Simulation summary

Task: estimate the r2SCAN with HSE06 band edges result for O-site N in Hf3SnO8 in P2 (atomic position 2e: 0.23, 0.92, 0.33).
Answer: E_ZPL (electron capture, initial charge 0) 3.00 eV, relaxation energy for electron capture in charge state 0 1.19 eV, mean phonon energy of the q → q − 1 electron-capture transition with q = 0 51 meV, lower limit of the Huang-Rhys parameter for electron capture at q = 0 23.2 and PL peak position for radiative electron capture by the 0 charge state 1.81 eV

Task: estimate the HSE06+SOC result for holes in the valence band of NaGe2N3 in Cmc21.
Answer: S at carrier concentration 1e+18 cm⁻³ and T = 300 K 740 uV/K, S at carrier concentration 1e+19 cm⁻³ and T = 300 K 542 uV/K, S at carrier concentration 1e+20 cm⁻³ and T = 300 K 344 uV/K and S at carrier concentration 1e+21 cm⁻³ and T = 300 K 156 uV/K